Compound  Space group  System  Theory  Remark  Number of unpaired electrons in the +1 charge state  Number of unpaired electrons in the 0 charge state
Ca2V2O7 (calcium pyrovanadate)  C2/m  La incorporated on the Ca sublattice (La_Ca)  r2SCAN with HSE06 band edges  further charges may be stable  0.00  1